Computed values

Within r2SCAN+SOC, Ba2CaBi2 (Cmc21) (remark: The undoped crystal's own electrons and holes change the coefficient by 10 μV/K or more up to 10¹⁸ per cm³ at 900 K, and the second set's often at heavier doping and lower temperature too. Those values hang on the gap, and on giving electrons and holes the same relaxation time. r2SCAN usually makes a gap too narrow) is found to have a undoped Seebeck coefficient (a, 600 K) of -398 μV/K, a undoped Seebeck coefficient (a, 900 K) of -295 μV/K, a undoped Seebeck coefficient (b, 600 K) of -587 μV/K, a undoped Seebeck coefficient (b, 900 K) of -386 μV/K and a undoped Seebeck coefficient (c, 900 K) of -164 μV/K.
Within HSE06+SOC, SrAu2P4 (Fddd) is found to have a undoped Seebeck coefficient (300 K) of 150 μV/K, a undoped Seebeck coefficient (600 K) of 100 μV/K and a undoped Seebeck coefficient (900 K) of 81 μV/K.
ZrAs2 (zirconium diarsenide) (Pnma) was studied in HSE06+SOC, where its undoped Seebeck coefficient (300 K) equals -6 μV/K, its undoped Seebeck coefficient (600 K) equals -8 μV/K and its undoped Seebeck coefficient (900 K) equals -7 μV/K.
K2SrCdSb2 (Pmc21) was studied in r2SCAN+SOC (remark: The undoped crystal's own electrons and holes change the coefficient by 10 μV/K or more up to 10¹⁸ per cm³ at 600 K and up to 10¹⁹ at 900 K, and the second set's often at heavier doping and lower temperature too. Those values hang on the gap, and on giving electrons and holes the same relaxation time. r2SCAN usually makes a gap too narrow. HSE06 gives these bands a gap of 0.73 eV), where its undoped Seebeck coefficient (300 K) equals -496 μV/K, its undoped Seebeck coefficient (600 K) equals -293 μV/K and its undoped Seebeck coefficient (900 K) equals -216 μV/K.
AgZnAsO4 (I-4) was studied in r2SCAN+SOC, where its undoped Seebeck coefficient (900 K) equals -624 μV/K.
Ta3Ga2 (P4/mbm) was studied in r2SCAN+SOC (remark: The undoped crystal's own electrons and holes change the coefficient by 10 μV/K or more up to 10²¹ per cm³ at 300 K, up to 10²¹ at 600 K and up to 10²¹ at 900 K, and the second set's often at heavier doping and lower temperature too. Those values hang on the overlap, and on giving electrons and holes the same relaxation time. HSE06 gives these bands no gap), where its undoped Seebeck coefficient (a, 300 K) equals 6 μV/K, its undoped Seebeck coefficient (a, 600 K) equals 13 μV/K, its undoped Seebeck coefficient (a, 900 K) equals 18 μV/K, its undoped Seebeck coefficient (c, 300 K) equals 10 μV/K, its undoped Seebeck coefficient (c, 600 K) equals 20 μV/K and its undoped Seebeck coefficient (c, 900 K) equals 29 μV/K.
Within HSE06+SOC, Rb2TeSe2 (Cmc21) is found to have a undoped Seebeck coefficient (a, 900 K) of -670 μV/K, a undoped Seebeck coefficient (b, 900 K) of 848 μV/K and a undoped Seebeck coefficient (c, 900 K) of -535 μV/K.
Within r2SCAN+SOC, Ca4BiAsO (I4mm) is found to have a undoped Seebeck coefficient (a, 600 K) of -37 μV/K, a undoped Seebeck coefficient (a, 900 K) of -33 μV/K, a undoped Seebeck coefficient (c, 600 K) of -363 μV/K and a undoped Seebeck coefficient (c, 900 K) of -256 μV/K.
YAuPb (F-43m) was studied in HSE06+SOC, where its undoped Seebeck coefficient (300 K) equals -31 μV/K, its undoped Seebeck coefficient (600 K) equals -40 μV/K and its undoped Seebeck coefficient (900 K) equals -46 μV/K.
Within r2SCAN+SOC, orthorhombic gallium(III) selenide (remark: The undoped crystal's own electrons and holes change the coefficient by 10 μV/K or more up to 10¹⁸ per cm³ at 900 K, and the second set's often at heavier doping and lower temperature too. Those values hang on the gap, and on giving electrons and holes the same relaxation time. r2SCAN usually makes a gap too narrow. HSE06 gives these bands a gap of 1.61 eV) is found to have a undoped Seebeck coefficient (600 K) of -580 μV/K and a undoped Seebeck coefficient (900 K) of -394 μV/K.
Within HSE06+SOC, SrYCuSe3 (Cmcm) is found to have a undoped Seebeck coefficient (a, 900 K) of -489 μV/K, a undoped Seebeck coefficient (b, 900 K) of -377 μV/K and a undoped Seebeck coefficient (c, 900 K) of 217 μV/K.
La3Cu3Sb4 (I-43d) was studied in HSE06+SOC, where its undoped Seebeck coefficient (300 K) equals -262 μV/K, its undoped Seebeck coefficient (600 K) equals -165 μV/K and its undoped Seebeck coefficient (900 K) equals -117 μV/K.
Sr2Ca3Sb4 (P21/c) was studied in r2SCAN+SOC (remark: The undoped crystal's own electrons and holes change the coefficient by 10 μV/K or more up to 10¹⁸ per cm³ at 300 K, up to 10²⁰ at 600 K and up to 10²⁰ at 900 K, and the second set's often at heavier doping and lower temperature too. Those values, of which some even have their sign reversed, hang on the gap, and on giving electrons and holes the same relaxation time. r2SCAN usually makes a gap too narrow. HSE06 gives these bands a gap of 0.52 eV), where its undoped Seebeck coefficient (best conducting, 300 K) equals 88 μV/K, its undoped Seebeck coefficient (best conducting, 600 K) equals 30 μV/K, its undoped Seebeck coefficient (best conducting, 900 K) equals -3 μV/K, its undoped Seebeck coefficient (second, 300 K) equals -451 μV/K, its undoped Seebeck coefficient (second, 600 K) equals -349 μV/K and its undoped Seebeck coefficient (second, 900 K) equals -292 μV/K.
GeRuSe (Pmn21) was studied in HSE06+SOC, where its undoped Seebeck coefficient (600 K) equals -13 μV/K and its undoped Seebeck coefficient (900 K) equals -42 μV/K.
Within r2SCAN+SOC, Mg3PN (P4/mbm) is found to have a undoped Seebeck coefficient (900 K) of -443 μV/K.
MoTe2 (molybdenum ditelluride) (P-6m2) was studied in HSE06+SOC, where its undoped Seebeck coefficient (a, 600 K) equals -149 μV/K and its undoped Seebeck coefficient (a, 900 K) equals -118 μV/K.
Within HSE06+SOC, Li6Nb2O7 (P-1) is found to have a undoped Seebeck coefficient (best conducting, 900 K) of 445 μV/K, a undoped Seebeck coefficient (second, 900 K) of -789 μV/K and a undoped Seebeck coefficient (third, 900 K) of -505 μV/K.
Within HSE06+SOC, hexagonal rubidium antimonide (P63/mmc) is found to have a undoped Seebeck coefficient (a, 600 K) of -409 μV/K, a undoped Seebeck coefficient (a, 900 K) of -275 μV/K, a undoped Seebeck coefficient (c, 600 K) of -407 μV/K and a undoped Seebeck coefficient (c, 900 K) of -278 μV/K.
Within HSE06+SOC, Ba2MgGa2P4 (C2/m) is found to have a undoped Seebeck coefficient (600 K) of -154 μV/K and a undoped Seebeck coefficient (900 K) of -102 μV/K.
Within HSE06+SOC, ordered PtTe0.5Se1.5 (C2/m) is found to have a undoped Seebeck coefficient (best conducting, 300 K) of -432 μV/K, a undoped Seebeck coefficient (best conducting, 600 K) of -222 μV/K, a undoped Seebeck coefficient (best conducting, 900 K) of -154 μV/K, a undoped Seebeck coefficient (second, 300 K) of -187 μV/K, a undoped Seebeck coefficient (second, 600 K) of -127 μV/K and a undoped Seebeck coefficient (second, 900 K) of -120 μV/K.
Within HSE06+SOC, ordered CdTe0.5Se0.5 (P-4m2) is found to have a undoped Seebeck coefficient (a, 600 K) of -646 μV/K, a undoped Seebeck coefficient (a, 900 K) of -428 μV/K, a undoped Seebeck coefficient (c, 600 K) of -716 μV/K and a undoped Seebeck coefficient (c, 900 K) of -473 μV/K.
CaZnSn (P63/mmc) was studied in HSE06+SOC, where its undoped Seebeck coefficient (a, 300 K) equals -36 μV/K, its undoped Seebeck coefficient (a, 600 K) equals -53 μV/K, its undoped Seebeck coefficient (a, 900 K) equals -57 μV/K, its undoped Seebeck coefficient (c, 600 K) equals -69 μV/K and its undoped Seebeck coefficient (c, 900 K) equals -103 μV/K.
La2AuP2O (C2/m) was studied in r2SCAN+SOC (remark: The undoped crystal's own electrons and holes change the coefficient by 10 μV/K or more up to 10¹⁹ per cm³ at 300 K, up to 10²⁰ at 600 K and up to 10²⁰ at 900 K, and the second set's often at heavier doping and lower temperature too. Those values, of which some even have their sign reversed, hang on the gap, and on giving electrons and holes the same relaxation time. r2SCAN usually makes a gap too narrow. HSE06 gives these bands a gap of 0.18 eV), where its undoped Seebeck coefficient (300 K) equals -54 μV/K, its undoped Seebeck coefficient (600 K) equals -31 μV/K and its undoped Seebeck coefficient (900 K) equals -16 μV/K.
C20H12FeN8Pd (P-1) was studied in r2SCAN+SOC, where its undoped Seebeck coefficient (best conducting, 900 K) equals 714 μV/K, its undoped Seebeck coefficient (second, 900 K) equals 924 μV/K and its undoped Seebeck coefficient (third, 900 K) equals 165 μV/K.
Within r2SCAN+SOC, K2SnAs2S6 (P-3) is found to have a undoped Seebeck coefficient (900 K) of -495 μV/K.
Within r2SCAN+SOC, Ni3Ti-type TiPt3 (remark: The undoped crystal's own electrons and holes change the coefficient by 10 μV/K or more up to 10²¹ per cm³ at 300 K, up to 10²¹ at 600 K and up to 10²¹ at 900 K, and the second set's often at heavier doping and lower temperature too. Those values, of which some even have their sign reversed, hang on the overlap, and on giving electrons and holes the same relaxation time. HSE06 gives these bands no gap) is found to have a undoped Seebeck coefficient (300 K) of -8 μV/K, a undoped Seebeck coefficient (600 K) of 23 μV/K and a undoped Seebeck coefficient (900 K) of 42 μV/K.
Ba8Bi4OF2 (I4/mmm) was studied in HSE06+SOC, where its undoped Seebeck coefficient (a, 300 K) equals 334 μV/K, its undoped Seebeck coefficient (a, 600 K) equals 156 μV/K and its undoped Seebeck coefficient (a, 900 K) equals 87 μV/K.
Within HSE06+SOC, hexagonal Rb3Bi (P63/mmc) is found to have a undoped Seebeck coefficient (a, 300 K) of -51 μV/K, a undoped Seebeck coefficient (a, 600 K) of -66 μV/K, a undoped Seebeck coefficient (a, 900 K) of -78 μV/K, a undoped Seebeck coefficient (c, 300 K) of -48 μV/K, a undoped Seebeck coefficient (c, 600 K) of -64 μV/K and a undoped Seebeck coefficient (c, 900 K) of -74 μV/K.
Within r2SCAN+SOC, ScNbS4 (C2/m) (remark: The undoped crystal's own electrons and holes change the coefficient by 10 μV/K or more up to 10²⁰ per cm³ at 300 K, up to 10²⁰ at 600 K and up to 10²⁰ at 900 K, and the second set's often at heavier doping and lower temperature too. Those values, of which some even have their sign reversed, hang on the gap, and on giving electrons and holes the same relaxation time. r2SCAN usually makes a gap too narrow. HSE06 gives these bands a gap of 0.32 eV) is found to have a undoped Seebeck coefficient (third, 300 K) of 96 μV/K, a undoped Seebeck coefficient (third, 600 K) of 197 μV/K and a undoped Seebeck coefficient (third, 900 K) of 242 μV/K.
Within r2SCAN+SOC, Sr2Sb (I4/mmm) (remark: The undoped crystal's own electrons and holes change the coefficient by 10 μV/K or more up to 10²⁰ per cm³ at 300 K, up to 10²¹ at 600 K and up to 10²¹ at 900 K, and the second set's often at heavier doping and lower temperature too. Those values, of which some even have their sign reversed, hang on the overlap, and on giving electrons and holes the same relaxation time. r2SCAN can close a real gap) is found to have a undoped Seebeck coefficient (a, 300 K) of 3 μV/K, a undoped Seebeck coefficient (a, 600 K) of -2 μV/K, a undoped Seebeck coefficient (a, 900 K) of -11 μV/K and a undoped Seebeck coefficient (c, 900 K) of -31 μV/K.
Within r2SCAN+SOC, HoBi2O4Cl (P4/mmm) is found to have a undoped Seebeck coefficient (900 K) of -622 μV/K.
ordered In1.5Ga0.5F3 (Fmmm) was studied in r2SCAN+SOC (remark: The undoped crystal's own electrons and holes change the coefficient by 10 μV/K or more up to 10¹⁸ per cm³ at 900 K, and the second set's often at heavier doping and lower temperature too. Those values hang on the gap, and on giving electrons and holes the same relaxation time. r2SCAN usually makes a gap too narrow. HSE06 gives these bands a gap of 1.83 eV), where its undoped Seebeck coefficient (a, 900 K) equals -431 μV/K, its undoped Seebeck coefficient (b, 900 K) equals 501 μV/K and its undoped Seebeck coefficient (c, 900 K) equals -456 μV/K.